DFT-r2SCAN predicts that olivine NaYGeO4 has an electron–LO-phonon coupling constant αe of 2.05, a stabilisation energy of the electron polaron of 138 meV, an electron polaron mass of 0.68 mₑ, a Fröhlich polaron coupling constant for holes of 6.25 and a mean polar LO phonon energy of 65 meV.
DFT-r2SCAN predicts that CdZnSeS (P3m1) has a low-frequency dielectric constant of 9.2.
r²SCAN+rVV10 predicts that Cs2Sc2USe6 (C2/m) has a magnitude of the U spin magnetic moment with spin-orbit coupling of 1.84 Bohr magnetons.
r²SCAN+U predicts that Sr2RhVO6 (I4/m) has a mean atomic volume of 11.6 Å³ per atom.
DFT-r2SCAN predicts that Sr2Mg12Ag5 (R-3m) has a L* of 88, an a* of 0.00, a CIE b* of 1 and a chroma (C*ab) of 1.
DFT-r2SCAN gives a neutral Sr vacancy in SrNbF7 (P2_1/m) (Sr-rich) a formation energy without structural relaxation of 16.13 eV and a total magnetic moment change ΔM of 0.0 Bohr magnetons.
r²SCAN+rVV10 gives GeS (P3m1) (at 300 K) an upper cut-off frequency enclosing 50% of the integrated spectral thermal conductivity κ(ω) of 62 1/cm and an upper cut-off frequency enclosing 90% of the integrated spectral thermal conductivity κ(ω) of 108 1/cm.
DFT-HSE06 predicts that MoNi3 (Pmmm) has a formation energy of 0.17 eV atom⁻¹.
DFT-r2SCAN gives La3Cu3Al8 (Immm) (remark: metallic, and in good metals electrons carry most of the heat) a Pugh's ductility index (B/G) of 1.68, a speed of sound (longitudinal) of 5.30 km/s, a transverse wave speed cT of 3.06 km/s, a mean sound velocity vm of 3.39 km/s, a θ_Debye of 373 K and a minimum lattice thermal conductivity κ_min of 0.86 W m⁻¹ K⁻¹.
r²SCAN+U predicts that Li6NiF8 (Fm-3m) has a dNN(Ni–F) of 1.97 Å and a dNN(Li–F) of 2.03 Å.
DFT-r2SCAN gives Ca3LaRhO6 (R-3c) an average phonon frequency of the Ca atoms of 197 1/cm, an average phonon frequency of the La atoms of 146 1/cm, an average phonon frequency of the Rh atoms of 250 1/cm and an average phonon frequency of the O atoms of 370 1/cm.
DFT-r2SCAN gives antiperovskite Ni3CdN a Drude plasma frequency of 3.5 eV, a Fermi velocity vF (rms) of 0.33 ×10⁶ m/s, an Allen–Dynes logarithmically averaged phonon energy of 15 meV, a ħω̄_2 of 24 meV, a λ⟨ω²⟩ of 450 meV² and a phonon energy at which the cumulative electron-phonon coupling λ(ω) reaches half its total of 15 meV.
r²SCAN+rVV10 predicts that Nb2PtSe2S4 (C2/m) has a density of states at the Fermi level of 0.13 per eV per atom.
DFT-r2SCAN predicts that HfRh4In3 (I4/mmm) has a formation energy of -0.70 eV atom⁻¹.
r²SCAN shifted to the HSE06 gap gives Ca3Sc2Si3O12 (Ia-3d) a refractive index in the long-wavelength limit of 1.77, an electronic dielectric constant of 3.13, a n at 589 nm of 1.79, a reciprocal dispersive power of 58, an E_onset (direct absorption, α = 1/μm) of 6.71 eV and a calculated absorption edge offset above Eg of 0.67 eV.
HSE06+D3(BJ) gives ThSe2Cl2 (C2/m) (+3% biaxial strain in the (001) plane) a mean atomic volume of 29.0 Å³ per atom.
r²SCAN+rVV10 predicts that InP (111)B with a Se (10-10) overlayer has an interface separation energy of 0.77 J/m², a shortest distance across the interface of 2.26 Å and an interfacial dipole of -0.04 eV.
r²SCAN+rVV10 predicts that Au2TeSe (Cm) has an unscreened Drude plasma energy of 2.30 eV, an unscreened plasma energy (minimum over polarisation directions) of 1.29 eV, a lowest plasmon energy of 11.44 eV, an interband absorption onset energy of 0.79 eV, a solar absorptance of an opaque sample of 53 % and a VLT (10 nm film) of 29 %.
r²SCAN+rVV10 predicts that BaZnTiSe4 (P4/nbm) (at 600 K) has an upper cut-off frequency enclosing 50% of the integrated spectral thermal conductivity κ(ω) of 34 1/cm and an upper cut-off frequency enclosing 90% of the integrated spectral thermal conductivity κ(ω) of 97 1/cm.
GW (G₀W₀@r²SCAN) gives Hg3BeTe4 (I-42m) a calculated bandgap of 0.90 eV.
r²SCAN+rVV10 predicts that the (1 0 1) face of Sn3Se3S (P2_1/m) has a surface energy γ of 0.25 J/m².
OFR2 predicts that ThTeF2 (Pmmn) (-2.4% uniaxial strain along [001]) has a calculated Eg^dir of 1.570 eV.
DFT-HSE06 predicts that a slab cut parallel to the (10-10) plane of Ti2Rh3Cu (about 7 Å thick ({211} on the underlying cubic axes), with Au for the outermost Cu) has a workfunction of 4.22 eV.
DFT-r2SCAN predicts that VIr2Pt (P4/mmm) has an unscreened Drude plasma energy of 6.00 eV, a solar absorptance of an opaque sample of 33 %, a VLT (10 nm film) of 7 %, a hyperbolic bandwidth of 0.00 eV and an average interband ε₂ between 800 and 2500 nm of 42.